Computed values

formula  symmetry  method  total spin moment per formula unit [μB]
ZnNi₂SeO₆  R3̄  r2SCAN+U  0.00
LaNiC₂  Amm2  DFT (r2SCAN)  0.00
ScTi6Mn8AlH2  P4/mmm  DFT (r2SCAN)  14.33
TiTa₂O₆  P4₂/mnm  DFT (r2SCAN)  0.00
La₂OsN₄  I4/mmm  DFT (r2SCAN)  0.00
Ca2Mg2PtAs3  P63/mmc  DFT (r2SCAN)  0.00
Ti₃Mo₃B₄  Amm2  DFT (r2SCAN)  0.00
NaPbTiOsO6  Cm  DFT (r2SCAN)  0.00
ZrMoCr  Imma  DFT (r2SCAN)  0.00
CaLa2ZrSe6  P21/c  r2SCAN+rVV10  0.00
Mn3TeO6  R-3  DFT (r2SCAN)  0.00
CoAuZn₂  P4/mmm  DFT (PBEsol)  0.19